Zr2SeS3 in Pmn21, holes | r2SCAN with spin–orbit coupling (remark: The undoped crystal's own electrons and holes change the coefficient by 10 μV/K or more up to 10¹⁸ per cm³ at 900 K, and the second set's often at heavier doping and lower temperature too. Those values hang on the gap, and on giving electrons and holes the same relaxation time. r2SCAN usually makes a gap too narrow. HSE06 gives these bands a gap of 1.45 eV) | thermoelectric power at 600 K and a carrier density of 1e+18 cm⁻³ 643 μV/K | thermoelectric power at 600 K and a carrier density of 1e+19 cm⁻³ 445 μV/K | thermoelectric power at 600 K and a carrier density of 1e+20 cm⁻³ 256 μV/K | thermoelectric power at 600 K and a carrier density of 1e+21 cm⁻³ 92 μV/K
FeMg₂Na₂H₈ in Pbam, positive charge carriers (holes) | r2SCAN with spin–orbit coupling (remark: The holes are so heavy that they may hop rather than move in bands, which the calculation assumes) | thermoelectric power at 600 K and a carrier density of 1e+18 cm⁻³ 851 μV/K | thermoelectric power at 600 K and a carrier density of 1e+19 cm⁻³ 652 μV/K | thermoelectric power at 600 K and a carrier density of 1e+20 cm⁻³ 454 μV/K | thermoelectric power at 600 K and a carrier density of 1e+21 cm⁻³ 259 μV/K
InAu₂CuO₆ in C2/c, positive charge carriers (holes) | r2SCAN with spin–orbit coupling (remark: The undoped crystal's own electrons and holes change the coefficient by 10 μV/K or more up to 10¹⁹ per cm³ at 600 K and up to 10²⁰ at 900 K, and the second set's often at heavier doping and lower temperature too. Those values, of which some even have their sign reversed, hang on the gap, and on giving electrons and holes the same relaxation time. r2SCAN usually makes a gap too narrow. HSE06 gives these bands a gap of 1.81 eV; The holes are so heavy that they may hop rather than move in bands, which the calculation assumes) | thermoelectric power at 600 K and a carrier density of 1e+18 cm⁻³ 23 μV/K | thermoelectric power at 600 K and a carrier density of 1e+19 cm⁻³ 568 μV/K | thermoelectric power at 600 K and a carrier density of 1e+20 cm⁻³ 406 μV/K | thermoelectric power at 600 K and a carrier density of 1e+21 cm⁻³ 207 μV/K
C₆H₁₀CdCl₄N₂ in P2₁/c, negative charge carriers (e⁻) | HSE06 with spin–orbit coupling | thermoelectric power at 600 K and a carrier density of 1e+18 cm⁻³ -587 μV/K | thermoelectric power at 600 K and a carrier density of 1e+19 cm⁻³ -389 μV/K | thermoelectric power at 600 K and a carrier density of 1e+20 cm⁻³ -196 μV/K | thermoelectric power at 600 K and a carrier density of 1e+21 cm⁻³ -23 μV/K